Calculations on NiCu [I4₁/amd] with DFT (PBE) yield a mean Fermi velocity of 2.084 10⁵ m/s. With DFT-LDA, we obtain for Ni3Si [Pm-3m] (+1.6% uniaxial strain along [111]) a mean Fermi velocity of 1.690 10⁵ m/s, an energy relative to the unstrained cell of 3.037 meV/atom and a uniaxial stress, positive in tension of 5.877 GPa. With DFT (PBEsol), we obtain for hcp titanium (-3.6% equibiaxial strain in (0001)) (remark: doubtful) a mean Fermi velocity of 2.487 10⁵ m/s. Calculations on CsCl-type CuPd with DFT (r2SCAN) yield a mean Fermi velocity of 4.197 10⁵ m/s, a shear modulus (Hill average) of 48.56 GPa, a Young's modulus (Hill average) of 133.2 GPa, an elastic constant C11 of 198.9 GPa, an elastic constant C12 of 160.7 GPa and an elastic constant C44 of 88.90 GPa. With DFT (PBE), we obtain for D022 vanadium trialuminide (ε_[110] = +3%, uniaxial) a mean Fermi velocity of 2.064 10⁵ m/s. Calculations on CuPt [P-6m2] with DFT (PBEsol) yield a mean Fermi velocity of 7.246 10⁵ m/s, a Drude plasma energy (mean over directions) of 6.930 eV, a Drude plasma energy (in the basal plane) of 7.642 eV, a Drude plasma energy (along c) of 5.223 eV, a resistivity times mean free path, ρλ (mean over directions) of 8.032 10⁻¹⁶ Ω m² and a resistivity times mean free path, ρλ (in the basal plane) of 6.840 10⁻¹⁶ Ω m². With DFT (PBE), we obtain for AuCu2In [P3m1] (on the lattice of AuAg2In) (remark: doubtful) a mean Fermi velocity of 9.620 10⁵ m/s. With DFT-LDA, we obtain for GaAlNSb [R3m] (remark: doubtful) a mean Fermi velocity of 9.215 10⁵ m/s.